- potassium protactinium fluoride K2PaF7 (C2/c, #15): r²SCAN ΔE_hull 0.0 meV per atom, energy of cohesion 5.19 eV per atom, crystallographic density D_x 4.81 g/cm³, ΔH_f (incl. SOC) -3.779 eV per atom
- lead zirconium titanium oxide Pb2ZrTiO6 (R3m, #160): r²SCAN ΔE_hull 31 meV per atom, energy of cohesion 5.92 eV per atom, crystallographic density D_x 7.97 g/cm³, ΔH_f (incl. SOC) -2.550 eV per atom